First-principles data

According to HSE06, a silicon dopant on a mercury site in alpha-mercury sulfide (1 out of 12) has a theoretical gap between filled and empty levels of 0.715 eV.
According to PBEsol, AuAlO2 (R3m) has a reflectance at 589 nm of 19.21 %, a refractive index at 589 nm of 2.170, an extinction coefficient at 589 nm of 0.834, a refractive index at 193 nm of 1.857 and an extinction coefficient at 193 nm of 0.971.
At the r2SCAN level, Rb2LiRh3F12 (R-3m) shows an energy above hull of 17 meV/atom, a cohesive energy of 3.93 eV/atom and a density of 4.40 g/cm³.
According to r2SCAN, the (0001) surface plane of trigonal Hf₂N₂S (P3̄m1, no. 164) (top layer half a layer of S, then Hf, from the bulk band edges) has a surface electron affinity of 5.17 eV.